Calculated properties

1. Cs3Rb(TeO3)2 (P-3m1, No. 164): r2SCAN+rVV10 shifted to the HSE06 gap refractive index at 589 nm (across c) 1.80, refractive index at 589 nm (along c) 1.72
2. C8H6ClN3O2S4 (P-1): r2SCAN+rVV10 shifted to the HSE06 gap refractive index at 589 nm (at 36° from a) 1.69, refractive index at 589 nm (at 40° from c) 2.08, refractive index at 589 nm (at 23° from b) 4.35
3. Cu3NbS4(110) on a PbTi3O7(100) substrate: r2SCAN+rVV10 shortest distance across 1.82 Å
4. ilmenite-type zinc metatitanate (R-3, No. 148), hole carriers: PBEsol on HSE06 bands (remark: Along at least one direction, the mobility isn't converged; The power factor isn't converged with the carriers' mesh of wavevectors) drift mobility at 300 K 12 cm²/(V s), weighted mobility at 300 K 170 cm²/(V s), diffusion coefficient at 300 K 0.31 cm²/s, momentum relaxation time at 300 K 11 fs, conductivity mass at 300 K 1.7 m_e, density of states mass of all valleys at 300 K 5.8 m_e
5. Y3MgCuAu2In2 (Amm2, No. 38): r²SCAN field gradient Vzz (Mg) 0.26 ×10²¹ V/m², quadrupole coupling size (Mg) 1.27 MHz, highest NQR line (Mg) 0.375 MHz, field gradient Vzz (Cu) 1.97 ×10²¹ V/m², field gradient's asymmetry (Cu) 0.50
6. NdOsCl (P-3m1, No. 164): vdW-DF-cx (remark: 4f moments left out) net moment 0.00 μB/atom
7. CTAS (Ca3Al3Si2TaO14): HSE06 theoretical band gap 6.46 eV
8. Ba4NbAs4 (P42/nmc): r2SCAN+rVV10 quadrupole coupling size (Nb) 6.79 MHz, highest NQR line (Nb) 1.13 MHz, field gradient Vzz (As) -4.47 ×10²¹ V/m², field gradient's asymmetry (As) 0.70, quadrupole coupling size (As) 33.6 MHz, highest NQR line (As) 18.1 MHz
9. Rh2CuGe (P4/mmm, No. 123): MS-B86bl (remark: doubtful: it includes the strain energy of another functional's geometry) energy of formation -0.34 eV/atom
10. IrPtP4 (Pbca, No. 61), (001) surface: r²SCAN surface energy 1.67 J/m2
11. Y4CPS2 (P2/m, No. 10): r²SCAN interband ε2 (3 eV) 4.6, interband ε2 (5 eV) 7.0
12. CaPdBi (Pnma, No. 62): r²SCAN elastic constant (C44) 28.9 GPa, elastic constant (C55) 26.3 GPa, elastic constant (C66) 22.6 GPa
13. Cu2VO4(OH) (P212121, No. 19): r2SCAN+U theoretical band gap 1.86 eV
14. Sc2MnIr3Si4 (P-4m2): r2SCAN + spin-orbit coupling magnetic anisotropy constant 1.16 MJ/m³, magnetic anisotropy energy 1.1 meV per magnetic atom
15. KDy(CO3)2 (C2/c, No. 15): r²SCAN shear modulus 27.7 GPa, Young's modulus 72.5 GPa, Poisson ratio 0.31, density 4.12 g/cm³, hydrostatic bulk modulus 58.6 GPa, universal anisotropy index 4.3
16. antiperovskite Sr3PbO (Pm-3m, No. 221), (211) surface: r²SCAN surface energy 0.76 J/m2